{"compound": "Hf2TiIn3", "space_group": "Cmmm", "method": "r²SCAN", "calculated band-gap energy [eV]": 0.00}
{"compound": "TiSi3 on amorphous ZrO2", "method": "r²SCAN with HSE06 band edges", "remark": "a learned potential made the glass; doubtful", "Schottky barrier to the valence band [eV]": 3.884}
{"compound": "Na2Ti3Cl8", "space_group": "R-3m", "method": "r²SCANh", "magnetic moment per atom [μ_B/atom]": 0.15}
{"compound": "CeIrGe", "space_group": "Pnma", "method": "r²SCAN", "g(EF) [per eV per atom]": 1.29}